According to r2SCAN+rVV10, TbSnGe in Cmcm has a unit-cell volume (Z = 4) of 282.1 Å³ and a volume per atom of 23.51 Å³.
At the LAK level, Mg2SeS in Fmm2, orthorhombic shows a unit-cell volume of 977.3 Å³ and a number of formula units Z of 8.
According to PET-OMat-S (machine-learned potential), VNb2TaO8 in Cmm2, orthorhombic has a unit cell volume (24 atoms) of 290.7 Å³ and a volume per atom of 12.11 Å³.
According to r²SCAN, Pt2AsO6 in P42/mnm, tetragonal has a cell volume V (18 atoms) of 193.1 Å³ and a volume per atom of 10.73 Å³.
At the GFN1-xTB (tight binding) level, AlGa3P4 in I-42m shows a unit cell volume of 355.0 Å³ and a number of formula units Z of 2.
At the r2SCAN+rVV10 level, CuInAlTe4 in P4/nmm, tetragonal shows a unit cell volume (Z = 2) of 377.2 Å³.
According to SCAN, ordered Nb0.5Ta0.5 in P4/mmm, tetragonal has a unit cell volume of 36.48 Å³, a number of atoms in the cell of 2 and a volume per atom of 18.24 Å³.
At the r2SCAN+rVV10 level, MgTiTe in P3m1 shows a volume of the unit cell of 574.1 Å³, a number of atoms in the cell of 21 and a volume per atom of 27.34 Å³.
At the SCAN level, In2GaAlN4 in P-4m2, tetragonal shows a unit cell volume of 104.1 Å³ and a number of formula units Z of 1.
According to PET-OMat-S (machine-learned potential), SnSi4 in R-3m has a volume of the unit cell (hexagonal axes, 30 atoms) of 695.3 Å³ and a volume per atom of 23.18 Å³.
At the HSE level, Mg3As2 in C2/m, monoclinic shows a cell volume (Z = 6) of 652.2 Å³.
At the GGA-PBEsol level, KAgTe in P63/mmc, hexagonal shows a conventional cell volume (Z = 2) of 185.4 Å³ and a volume per atom of 30.89 Å³.
According to GGA-PBEsol, ZrAuSb in Pnma has a unit cell volume of 250.3 Å³, a number of formula units Z of 4 and a volume per atom of 20.86 Å³.
At the GGA-PBEsol level, Cs2Sr2STe2 in C2/m, monoclinic shows a unit cell volume of 623.4 Å³ and a number of formula units Z of 2.
At the GGA-PBE level, CuSe2 in Pnnm, orthorhombic shows a cell volume V of 120.5 Å³ and a number of atoms in the cell of 6.
At the HSE12s level, CoAu7 in I4/mmm, tetragonal shows a cell volume of 274.6 Å³ and a number of atoms in the cell of 16.
At the PET-OMat-S (machine-learned potential) level, Ru2B3 in P63/mmc, hexagonal shows a volume of the conventional unit cell of 94.55 Å³, a number of formula units Z of 2 and a volume per atom of 9.455 Å³.
According to r²SCAN, Sc2MoTc3 in P63/mmc, hexagonal has a volume of the conventional unit cell (Z = 2) of 205.1 Å³.
At the GGA-PBE level, MnAgAl4 in I4/mmm, tetragonal shows a unit cell volume of 211.5 Å³, a number of atoms in the cell of 12 and a volume per atom of 17.62 Å³.
At the LAK level, ScGaBr6 in Fm-3m, cubic shows a volume of the conventional unit cell of 1130 Å³ and a number of atoms in the cell of 32.
At the HSE level, TaPdGe2 in P4/nmm shows a unit cell volume of 127.6 Å³ and a number of atoms in the cell of 8.
According to LDA, stannite Cu2ZnGeS4 has a conventional cell volume of 282.8 Å³, a number of atoms in the cell of 16 and a volume per atom of 17.67 Å³.
According to PET-OMat-S (machine-learned potential), IrTi4Al5 in P4/mmm has a volume of the conventional unit cell (Z = 1) of 158.5 Å³ and a volume per atom of 15.85 Å³.
At the WC level, Cs2LiAlCl6 in Fm-3m shows a cell volume V (Z = 4) of 994.2 Å³.